Simulation summary

tetragonal Sr2MgZnBi4 (I-4m2, tetragonal) by r²SCAN+rVV10 → calculated band gap with spin-orbit coupling 0.00 eV